compound	symmetry	method	result
Sc2Rh5ZnB2	P4/mbm	r2SCAN	energy above the ground-state hull 0.0 meV/atom; cohesive energy per atom 5.80 eV/atom; density of states at the Fermi energy 0.45 per eV per atom; unrenormalised electronic heat capacity coefficient 10.5 mJ/(mol K²); mass per unit volume 8.78 g/cm3
Pd9Au2Zn	P4/mmm	r2SCAN	energy above the ground-state hull 7 meV/atom; cohesive energy per atom 3.92 eV/atom; density of states at the Fermi energy 1.09 per eV per atom; unrenormalised electronic heat capacity coefficient 30.7 mJ/(mol K²); mass per unit volume 12.91 g/cm3; formation energy with SOC -0.158 eV/atom
BaZnGa2Al	I-4m2	r2SCAN	energy above the ground-state hull 0.0 meV/atom; cohesive energy per atom 2.98 eV/atom; density of states at the Fermi energy 0.34 per eV per atom; unrenormalised electronic heat capacity coefficient 4.00 mJ/(mol K²); mass per unit volume 5.54 g/cm3
SrLaAu2 intermetallic	No. 123	r2SCAN	energy above the ground-state hull 56 meV/atom; cohesive energy per atom 3.95 eV/atom; density of states at the Fermi energy 0.78 per eV per atom; unrenormalised electronic heat capacity coefficient 7.40 mJ/(mol K²); mass per unit volume 9.56 g/cm3; formation energy with SOC -0.812 eV/atom